Q: What does r2SCAN+rVV10 give for tetragonal strontium lead titanium oxide SrPbTi₂O₆ (I4mm)?
A: The B_0 is 136 GPa.

Q: What does r2SCAN+rVV10 give for Rb4KH5 (Immm)?
A: The V_zz(K) is -0.75 ×10²¹ V/m², the EFG asymmetry parameter η at the K site is 0.60, the modulus of the potassium nuclear quadrupole coupling e²Qq/h is 1.09 MHz and the highest ν_NQR(K) is 0.578 MHz.

Q: What does r2SCAN+U give for Fr2NiF4 (I4/mmm)?
A: The mean Ni spin moment together with the spin it induces in its surroundings is 2 μB.

Q: What does r2SCAN+rVV10 with HSE06 band edges give for Hᵢ in orthorhombic Ba₄SeS₃ (Cmmm) (in the growth that favours it most)?
A: The formation energy E_f of the defect with charge +1 for a Fermi level at the top of the valence band is -0.28 eV and the formation energy E_f of the defect with charge -1 for a Fermi level at the top of the valence band is 3.59 eV.

Q: What does r2SCAN+U give for monoclinic zinc iron fluoride ZnFe₂F₆ (P2₁/c)?
A: The average volume per atom is 13 Å3/atom.

Task: estimate the r2SCAN shifted to the HSE06 gap result for orthorhombic potassium uranium oxide K₂U₇O₂₂ (Pbam).
Answer: a-axis refractive index at 589 nm 2.05, refractive index along the b axis at 589 nm 2.10 and real part of the refractive index for E ∥ c at 589 nm 2.06

Q: What does DD-RSH-CAM with spin-orbit coupling give for tetragonal AgCuCdSiSe₄ (I4̄)?
A: The calculated band gap is 2.1 eV.

Q: What does DFT-r2SCAN give for orthorhombic Ca₅CuAg₂ intermetallic (Pbam)?
A: The imaginary part of the interband dielectric function at 3 eV is 2.5 and the imaginary part of the interband dielectric function at 5 eV is 2.6.

Task: estimate the DFT-r2SCAN result for hexagonal YAlCO (P6₃mc).
Answer: shear modulus G 108 GPa, Young's modulus E 265 GPa, Poisson coefficient 0.23, mass per unit volume 4.46 g/cm3, K 163 GPa and A^U 0.04

Task: estimate the r2SCAN+rVV10 result for rhombohedral titanium niobium selenide Ti₃NbSe₈ (R3̄m).
Answer: V_zz(Ti) -2.85 ×10²¹ V/m², EFG asymmetry parameter η at the Ti site 0.33, modulus of the titanium nuclear quadrupole coupling e²Qq/h 17.0 MHz, highest ν_NQR(Ti) 3.61 MHz, V_zz(Nb) -5.60 ×10²¹ V/m² and EFG asymmetry parameter η at the Nb site 0.00

Q: What does DFT-r2SCAN give for trigonal sodium lithium hafnium fluoride NaLiHfF₆ (P3̄1c)?
A: The energy above the hull (EAH) is 35 meV/atom, the cohesive energy (E_coh) is 5.24 eV per atom, the mass per unit volume is 4.56 g/cm3 and the SOC-corrected formation energy is -3.651 eV per atom.

Q: What does DD-RSH-CAM give for F on O's site in rutile TiO2 (P42/mnm) (remark: further charges may be stable)?
A: The full width at half maximum of the emission band at 300 K for hole capture at charge 0 is 0.76 eV.

Q: What does r2SCAN+rVV10 give for rhombohedral cesium lithium phosphide CsLi₂P (R3̄m)?
A: The energy above the hull (EAH) is 0.0 meV/atom, the cohesive energy (E_coh) is 2.55 eV per atom and the mass per unit volume is 2.94 g/cm3.

Task: estimate the HSEsol result for trigonal KNaPH (P3m1) (-1.5% uniaxial strain along [11-20]).
Answer: calculated band gap 1.7 eV

Q: What does r2SCAN+rVV10 with HSE06 band edges give for cubic ZnS (110)/cubic CaTe (100)?
A: The valence band offset of ZnS with respect to CaTe is -1.41 eV and the conduction band offset of ZnS with respect to CaTe is -0.03 eV.

Task: estimate the G0W0 from r2SCAN (with r2SCAN's spin-orbit coupling added) result for hexagonal Li₂TlMgSbSe₄ (P6₃mc).
Answer: calculated minimum direct band gap (G0W0+SOC) 1.18 eV and calculated difference between the direct and fundamental band gaps (G0W0+SOC) 0.02 eV

Q: What does DFT-r2SCAN give for monoclinic calcium yttrium sulfide Ca₄Y₃S₈ (C2/m)?
A: The real part of the relative permittivity at 633 nm is 4.1 and the imaginary dielectric function ε_2(633 nm) is 0.23.

Task: estimate the r2SCAN+rVV10 shifted to the HSE06 gap result for monoclinic C₆H₅ClN₂O (P2₁/c).
Answer: n (λ = 589 nm, E nearly ⊥ ab) 1.60, refractive index along the b axis at 589 nm 1.88 and refractive index at 589 nm for light polarized at 10° to a 1.92

Task: estimate the DFT-r2SCAN result for trigonal rubidium lithium chromium oxide RbLiCrO₄ (P31c) (remark: signs depend on the cell's orientation).
Answer: EO coefficient r33 -2.63 pm/V, EO coefficient r51 0.83 pm/V, EO coefficient r11 -0.67 pm/V and EO coefficient r13 0.58 pm/V

Q: What does r2SCAN+U give for orthorhombic titanium vanadium oxide TiVO₄ (Pmn2₁) (at 300 K)?
A: The median free path of the heat carriers is 33 nm, the median group speed of heat-conducting phonon modes is 3.9 km s⁻¹ and the median phonon lifetime (heat-carrying modes) is 7.4 ps.

Task: estimate the r2SCAN+rVV10 result for orthorhombic cesium scandium antimonide Cs₃ScSb₂ (Ibam).
Answer: average net Bader charge per Cs atom 0.69 e, average net Bader charge per Sc atom 1.55 e and average net Bader charge per Sb atom -1.81 e

Task: estimate the r2SCAN+U result for rhombohedral rubidium yttrium plutonium oxide Rb₄Y₃PuO₈ (R3̄m).
Answer: calculated band gap with SOC 0.99 eV

Task: estimate the DFT-r2SCAN result for orthorhombic W₂CrAl intermetallic (Immm).
Answer: absorption cross section per unit volume of a small sphere in water from 400 to 700 nm 8.0 μm²/μm³ and absorption cross section per unit volume of a small sphere in water from 700 to 1350 nm 2.9 μm²/μm³

Q: What does DFT-r2SCAN give for Si (111) contacted by Ti₂N?
A: The interfacial energy γ is 0.98 J m-2.

Task: estimate the r2SCAN+rVV10 result for tetragonal strontium iron zinc phosphide SrFeZnP (P4/nmm).
Answer: Sr 4d partial density of states at the Fermi level per eV per Sr atom 0.50, Fe 3d partial density of states at the Fermi level per eV per Fe atom 0.75, Zn 3d partial density of states at the Fermi level per eV per Zn atom 0.007 and P 3p partial density of states at the Fermi level per eV per P atom 0.13

Q: What does DFT-r2SCAN give for tetragonal MoNi₁₄Al intermetallic (P4/mmm)?
A: The average volume per atom is 11 Å3/atom.

Task: estimate the DFT-r2SCAN result for rhombohedral rubidium lanthanum iridium oxide Rb₂La₂IrO₇ (R3̄c).
Answer: shortest Ir–O bond length 1.93 angstrom, shortest La–O bond length 2.31 angstrom and shortest Rb–O bond length 2.79 angstrom

Q: What does DFT-r2SCAN give for SrBe3O4 (P-62c)?
A: The energy above the hull (EAH) is 0.0 meV/atom, the cohesive energy (E_coh) is 6.06 eV per atom and the mass per unit volume is 3.65 g/cm3.

Q: What does DFT-r2SCAN give for tetragonal tantalum nickel germanide TaNi₁₂Ge₃ (P4/mmm)?
A: The magnetization M is 0.0 Bohr magnetons per atom.

Task: estimate the DFT-HSE06 result for Pd on Y's site in amorphous Y2O3 (mean over sites) (remark: this method failed its lab check; a learned potential made the glass).
Answer: charge-state transition level (2-/3-) referenced to the VBM 3.32 eV, charge-state transition level (2-/3-) under the CBM 1.87 eV, charge-state transition level (+/-) referenced to the VBM 1.62 eV, charge-state transition level (+/-) under the CBM 3.57 eV, charge-state transition level (-/3-) referenced to the VBM 3.29 eV and charge-state transition level (-/3-) under the CBM 1.90 eV

Q: What does DFT-r2SCAN give for trigonal Zr₃Ni₂CuSn₃ intermetallic (P3m1)?
A: The magnetization M is 0.0 Bohr magnetons per atom.

Q: What does WC give for trigonal B₄P₃As (P3m1) (remark: doubtful: it includes the strain energy of another functional's geometry)?
A: The E_form is -0.3 eV per atom.